Computed values

L12 TaCo3 (Pm-3m) by DFT-LDA => cell volume V 45.17 Å³, number of formula units Z 1